Computed values

1. Al2GaN2P [Cm, No. 8]: PBEsol unit-cell volume 163.4 Å³, number of formula units Z 2, volume per atom 13.62 Å³
2. ordered In0.5Al1.5NP [P3m1, No. 156]: r2SCAN unit-cell volume 132.0 Å³, number of atoms in the cell 8, volume per atom 16.50 Å³
3. HfPdCoGa intermetallic [F-43m, No. 216]: PBEsol unit-cell volume 234.0 Å³, number of atoms in the cell 16, volume per atom 14.63 Å³
4. ruthenium metal [Fm-3m, No. 225]: PBE unit-cell volume 55.29 Å³, number of atoms in the cell 4
5. B2Ba2MgO6 [R-3m, No. 166]: r2SCAN unit-cell volume (hexagonal axes) 410.9 Å³, number of atoms in the cell 33
6. calcium nickel silicide CaNi2Si [Cmcm, No. 63]: r2SCAN unit-cell volume (Z = 4) 266.9 Å³, volume per atom 16.68 Å³
7. cesium potassium chromium fluoride Cs2KCrF6 [Fm-3m, No. 225]: PBEsol+U unit-cell volume (40 atoms) 720.7 Å³
8. Ru5NiPt2 intermetallic [C2/m, No. 12]: PBEsol unit-cell volume (Z = 2) 214.9 Å³
9. hafnium telluride HfTe [P63/mmc, No. 194]: OFR2 unit-cell volume (4 atoms) 90.73 Å³
10. Cd6MgSe3Te4 [R3m, No. 160]: r2SCAN unit-cell volume (hexagonal axes, 42 atoms) 1350 Å³
11. calcium vanadium carbide CaVC [P1, No. 1]: r2SCAN unit-cell volume (72 atoms) 1503 Å³, volume per atom 20.87 Å³
12. potassium selenide KSe8 [I-4m2, No. 119]: r2SCAN (remark: doubtful: it relaxed to a cell whose proportions differ from the given one's by over 8%) unit-cell volume (Z = 2) 636.8 Å³, volume per atom 35.38 Å³
13. L12 trititanium aluminide [Pm-3m, No. 221]: HSE06 unit-cell volume 65.78 Å³, number of atoms in the cell 4, volume per atom 16.44 Å³
14. ordered In0.5Ga0.25Al0.25Sb [R3m, No. 160]: LDA unit-cell volume (hexagonal axes, 24 atoms) 749.7 Å³, volume per atom 31.24 Å³
15. AgGaTe2 [I-42d]: r2SCAN+rVV10 unit-cell volume (16 atoms) 482.7 Å³, volume per atom 30.17 Å³
16. silver bismuth sulfide Ag3BiS4 [I-42m, No. 121]: PET-MAD-S 1.6 (machine-learned potential) unit-cell volume (Z = 2) 400.9 Å³
17. cesium mercury fluoride Cs2HgF4 [I4/mmm, No. 139]: r2SCAN+rVV10 unit-cell volume 304.8 Å³, number of formula units Z 2
18. CGe2Si6Sn3 [Cm, No. 8]: rev-vdW-DF2 unit-cell volume 539.2 Å³, number of atoms in the cell 24, volume per atom 22.47 Å³
19. BaCaMgSn2 intermetallic [I-4m2, No. 119]: r2SCAN unit-cell volume 330.0 Å³, number of formula units Z 2, volume per atom 33.00 Å³
20. Ag3CuIn4 intermetallic [Pmm2, No. 25]: PET-OMat-S (machine-learned potential) unit-cell volume (8 atoms) 166.3 Å³
21. ordered W0.5Mo0.5Ru3 [P-6m2, No. 187]: PET-MAD-S 1.6 (machine-learned potential) unit-cell volume (8 atoms) 111.9 Å³, volume per atom 13.99 Å³
22. cobalt [R-3m, No. 166]: LDA unit-cell volume (hexagonal axes) 90.14 Å³, number of atoms in the cell 9
23. SrCa5Zn6 intermetallic [Cmmm, No. 65]: PBEsol unit-cell volume 581.5 Å³, number of atoms in the cell 24
24. Al7CCl12 [R-3, No. 148]: PET-MAD-S 1.6 (machine-learned potential) unit-cell volume (hexagonal axes, 60 atoms) 1280 Å³, volume per atom 21.34 Å³
25. InGa3 intermetallic [P63/mmc, No. 194]: PBE unit-cell volume 169.7 Å³, number of formula units Z 2
26. Ho2LuScS6 [R3]: r2SCAN+rVV10 unit-cell volume (hexagonal axes) 726.0 Å³, number of atoms in the cell 30
27. CuAsBr4 [C2/m]: PBE+D3(BJ) unit-cell volume 312.0 Å³, number of atoms in the cell 12
28. Rh7As [Fm-3m]: r2SCAN unit-cell volume 442.6 Å³, number of formula units Z 4
29. hafnium niobium nitride HfNbN2 [P-3m1, No. 164]: SevenNet-0 (machine-learned potential) unit-cell volume (Z = 2) 90.78 Å³
30. beryllium cadmium zinc selenide BeCdZn2Se4 [R3m, No. 160]: PBEsol unit-cell volume (hexagonal axes, 24 atoms) 535.4 Å³, volume per atom 22.31 Å³
31. FeMn3 intermetallic [Pm-3m, No. 221]: AM05 (remark: doubtful) unit-cell volume 40.63 Å³, number of atoms in the cell 4
32. MgY4P4O [P-43m]: PBEsol unit-cell volume 209.5 Å³, number of atoms in the cell 10